Computed values

When unstrained BP (F-43m) is measured, the band gap is 2.0 eV (298 K). With GW (G₀W₀@PBE), we obtain for zinc-blende BP (F-43m) (+1.5% biaxial strain in the (110) plane) a calculated band-gap energy of 1.81 eV. With optB86b-vdW, we obtain for ZrSnSe4 (P2/m) an exfoliation energy of 22.0 meV/Å^2. Calculations on Li3Ni2Cr3O8 (F222, no. 22) with r²SCAN+U yield a largest atomic magnetic moment of 2.47 μB, a volume magnetization μ0M of 0.00 T and a ferromagnetic stabilization energy relative to the lowest competing magnetic order of -35 meV per magnetic atom. With r²SCAN, we obtain for GdZnSi (P-6m2, no. 187) a calculated energy gap Eg of the hydrogen-filled host of 0.00 eV.